{"formula": "Cs2 Mn1 Se4 Zr1", "sg": "#70", "xc": "r2SCAN+rVV10", "unit cell volume [Å³]": 2294, "number of atoms in the cell": 64}
{"formula": "C6H10GdN3O11P2", "sg": "C2/c", "xc": "r2SCAN+rVV10", "unit-cell volume [Å³]": 1371, "number of formula units Z": 4}
{"formula": "Ag1 Cu1 Ti2", "sg": "#99", "xc": "PBEsol", "unit cell volume [Å³]": 60.45, "number of atoms in the cell": 4}
{"formula": "Ga1 Ni4 Ti1", "sg": "#12", "xc": "BEEF-vdW", "volume of the conventional unit cell (Z = 2) [Å³]": 146.8, "volume per atom [Å³]": 12.23}
{"formula": "Li2O", "sg": "Fm-3m", "xc": "rigid-ion Morse (force field)", "cell volume [Å³]": 98.82, "number of formula units Z": 4, "volume per atom [Å³]": 8.235}
{"formula": "Al1 Hf5", "sg": "#189", "xc": "PET-MAD-S 1.6 (machine-learned potential)", "conventional cell volume [Å³]": 127.8, "number of atoms in the cell": 6}
{"formula": "As7 Cs2 Na1", "sg": "#160", "xc": "r2SCAN+rVV10", "volume of the conventional unit cell (hexagonal axes, Z = 3) [Å³]": 983.4}
{"formula": "Cd4 S1 Se1 Te2", "sg": "#156", "xc": "r²SCAN", "unit-cell volume [Å³]": 248.6, "number of formula units Z": 1}
{"formula": "Cu4 O8 Si1 Sn1", "sg": "#10", "xc": "PET-OMat-S (machine-learned potential)", "conventional cell volume (14 atoms) [Å³]": 147.5}
{"formula": "Ni8 P1", "sg": "#139", "xc": "PET-OMat-S (machine-learned potential)", "unit-cell volume [Å³]": 191.5, "number of atoms in the cell": 18}
{"formula": "As2 Cu3 I2 Ta1", "sg": "#9", "xc": "PBEsol", "unit cell volume [Å³]": 761.5, "number of atoms in the cell": 32}
{"formula": "SrPdPtAs2", "sg": "P4/nmm", "xc": "PBEsol", "unit-cell volume [Å³]": 195.4, "number of atoms in the cell": 10, "volume per atom [Å³]": 19.54}
{"formula": "O4 Ti1 W1", "sg": "#119", "xc": "PBEsol", "volume of the unit cell (Z = 2) [Å³]": 129.3}
{"formula": "TlGa2Al3As6", "sg": "P3m1", "xc": "HISS", "cell volume V (12 atoms) [Å³]": 283.5, "volume per atom [Å³]": 23.62}
{"formula": "Al1 Mg1 Zn1", "sg": "#74", "xc": "r²SCAN", "unit cell volume [Å³]": 207.3, "number of formula units Z": 4}
{"formula": "Na3GaI4", "sg": "I4/mmm", "xc": "PET-OMat-S (machine-learned potential)", "cell volume V [Å³]": 568.4, "number of formula units Z": 2, "volume per atom [Å³]": 35.53}
{"formula": "Os2 Pb1 Ti1", "sg": "#225", "xc": "HSE06", "cell volume V (16 atoms) [Å³]": 256.3}
{"formula": "Cu2 Ga1 Mn1", "sg": "#225", "xc": "OFR2", "cell volume V (Z = 4) [Å³]": 200.9}
{"formula": "Al1 As6 In5", "sg": "#156", "xc": "PBEsol", "cell volume [Å³]": 327.3, "number of formula units Z": 1}
{"formula": "ZnIn8Pb2", "sg": "P4/mmm", "xc": "r²SCAN", "unit-cell volume (11 atoms) [Å³]": 294.8}
{"formula": "Be3 Se2 Te4 Zn3", "sg": "#1", "xc": "MACE-MPA-0 (machine-learned potential)", "volume of the conventional unit cell (12 atoms) [Å³]": 290.1, "volume per atom [Å³]": 24.17}
{"formula": "Cd1 Ti2", "sg": "#139", "xc": "PBE", "cell volume (Z = 2) [Å³]": 111.0}
{"formula": "As2 B3 In1 P2", "sg": "#38", "xc": "MACE-MPA-0 (machine-learned potential)", "unit-cell volume (Z = 2) [Å³]": 255.9}
{"formula": "Pt1 Se4 V1", "sg": "#12", "xc": "rev-vdW-DF2", "unit-cell volume (12 atoms) [Å³]": 249.2, "volume per atom [Å³]": 20.76}
{"formula": "Co1 Ni2", "sg": "#63", "xc": "r²SCAN", "volume of the unit cell [Å³]": 127.1, "number of formula units Z": 4}
{"formula": "Ba2 Ge1 O3", "sg": "#11", "xc": "r²SCAN", "conventional cell volume (Z = 2) [Å³]": 230.0, "volume per atom [Å³]": 19.17}
{"formula": "Ge1 Pd5", "sg": "#12", "xc": "HSE06", "volume of the unit cell (12 atoms) [Å³]": 178.9}
{"formula": "Cr2 Nb4 O13", "sg": "#12", "xc": "r2SCAN+U", "cell volume V (38 atoms) [Å³]": 496.7}
{"formula": "ZrO2", "sg": "P42/nmc", "xc": "r2SCAN+rVV10", "unit-cell volume [Å³]": 67.24, "number of formula units Z": 2, "volume per atom [Å³]": 11.21}
{"formula": "Cd1 Pb1 S2", "sg": "#156", "xc": "PBE", "volume of the conventional unit cell (4 atoms) [Å³]": 122.8}
{"formula": "Ta4 W5", "sg": "#164", "xc": "optB88-vdW", "cell volume (Z = 1) [Å³]": 151.5}
{"formula": "HfZrN2", "sg": "P-6m2", "xc": "PET-OMat-S (machine-learned potential)", "unit cell volume [Å³]": 47.75, "number of atoms in the cell": 4}